DFT results

Crystal	Symmetry	Method	Result
Bi2GaO5	C2/c	r2SCAN	nearest neighbours (Ga–O) 1.83 Å; nearest neighbours (Bi–O) 2.15 Å
Sr2PdAg3Zn4	P-4m2	r2SCAN	nearest neighbours (Ag–Zn) 2.58 Å; nearest neighbours (Pd–Zn) 2.58 Å; nearest neighbours (Sr–Pd) 3.37 Å
TaNbMoCr	F-43m	r2SCAN	nearest neighbours (Nb–Mo) 2.74 Å; nearest neighbours (Ta–Cr) 2.74 Å; nearest neighbours (Ta–Mo) 2.74 Å
K3H2Br	P-3m1	r2SCAN+rVV10	nearest neighbours (K–H) 2.89 Å; nearest neighbours (K–Br) 3.20 Å
C14H12Fe2N2O6	P21/c	r2SCAN+rVV10	nearest neighbours (H–C) 1.08 Å; nearest neighbours (C–O) 1.15 Å; nearest neighbours (N–C) 1.29 Å; nearest neighbours (Fe–C) 1.75 Å
Ba3Y3ScSe8	R-3m	r2SCAN+rVV10	nearest neighbours (Sc–Se) 2.80 Å; nearest neighbours (Y–Se) 2.87 Å; nearest neighbours (Ba–Se) 3.21 Å
CdBeTe2	Pna21	r2SCAN+rVV10	nearest neighbours (Be–Te) 2.44 Å; nearest neighbours (Cd–Te) 2.81 Å
Y2VO5	C2/c	r2SCAN+U	nearest neighbours (V–O) 1.76 Å; nearest neighbours (Y–O) 2.19 Å
Mo4(P4O13)(PO4)(P2O7)	P-1	r2SCAN+U	nearest neighbours (P–O) 1.48 Å; nearest neighbours (Mo–O) 1.95 Å
NbW2Mo3	Imma	r2SCAN	nearest neighbours (W–Mo) 2.71 Å; nearest neighbours (Nb–Mo) 2.74 Å
RbKRe2O8	C2/m	r2SCAN	nearest neighbours (Re–O) 1.73 Å; nearest neighbours (K–O) 2.70 Å; nearest neighbours (Rb–O) 3.00 Å
SrCaCdF6	P-31c	r2SCAN	nearest neighbours (Cd–F) 2.24 Å; nearest neighbours (Ca–F) 2.25 Å; nearest neighbours (Sr–F) 2.44 Å